DFT results

## orthorhombic yttrium zinc antimonide Y2ZnSb (#38)
DFT-PBEsol results
minimum optical phonon frequency ω_min at the Γ point (imaginary modes negative): 78.50 cm⁻¹
electron-phonon mass enhancement parameter λ: 0.284
mean free path le of conduction electrons at 300 K: 4.907 nm

## rhombohedral Pb3CdSe3Te (#160)
DFT-PBEsol results
minimum optical phonon frequency ω_min at the Γ point (imaginary modes negative): 40.56 cm⁻¹

## cubic lead zinc sulfide PbZn3S4 (#215)
DFT-HSE06 results
minimum optical phonon frequency ω_min at the Γ point (imaginary modes negative): 59.23 cm⁻¹

## rhombohedral BaSnF6 (barium hexafluorostannate) (#166), uniaxial [11-20] strain of +1%
DFT-PBEsol results
minimum optical phonon frequency ω_min at the Γ point (imaginary modes negative): -38.87 cm⁻¹
⟨ε∞⟩: 2.428
mean long-wavelength refractive index: 1.558

## orthorhombic Sc-Pd-Ag compound ScPdAg (#63), strained +3% in shear between [010] and [100]
DFT-PBEsol results
minimum optical phonon frequency ω_min at the Γ point (imaginary modes negative): 59.82 cm⁻¹

## Pb2CdSn2S5 (R-3m), -1.5% biaxial strain in the (0001) plane
PET-MAD-S 1.6 (machine-learned potential) results
minimum optical phonon frequency ω_min at the Γ point (imaginary modes negative): 35.44 cm⁻¹

## orthorhombic Ag2SiTe3 (#36)
PET-OMat-S (machine-learned potential) results
minimum optical phonon frequency ω_min at the Γ point (imaginary modes negative): 20.35 cm⁻¹
lattice thermal conductivity (κxx + κyy + κzz)/3 at 300 K: 0.498 W/mK
Tr(κL)/3 at 300 K with zero isotopic mass variance: 0.500 W/mK

## rhombohedral Ta-Mo compound Ta4Mo (#166), +2.25% strain along [11-20], no Poisson relaxation
DFT-PBEsol results
minimum optical phonon frequency ω_min at the Γ point (imaginary modes negative): 119.3 cm⁻¹

## 1T-niobium ditelluride, 1 GPa
optB88-vdW results
minimum optical phonon frequency ω_min at the Γ point (imaginary modes negative): 105.5 cm⁻¹

## hexagonal NbS (niobium monosulfide) (#187), +1% (10-10) biaxial strain
DFT-HSE06 results
minimum optical phonon frequency ω_min at the Γ point (imaginary modes negative): 363.7 cm⁻¹

## tetragonal V-Mn-Al compound VMnAl (#107)
MACE-MPA-0 (machine-learned potential) results
minimum optical phonon frequency ω_min at the Γ point (imaginary modes negative): 155.7 cm⁻¹

## monoclinic Al2S3 (aluminium sulfide) (#12)
MACE-MPA-0+D3(BJ) (machine-learned potential) results
minimum optical phonon frequency ω_min at the Γ point (imaginary modes negative): 67.77 cm⁻¹